formula & system & theory & remark & site-to-site spread (1σ) of the (0/-1) transition level above the valence band maximum [eV] & site-to-site spread (1σ) of the (+1/-1) transition level above the valence band maximum [eV] \\
\hline
a-SnO (atomic ratio Sn:O = 33.3:66.7) & interstitial Cl atom (Cl_i) & DFT-HSE06 & this method failed its lab check; a learned potential made the glass & 0.29 & 0.27 \\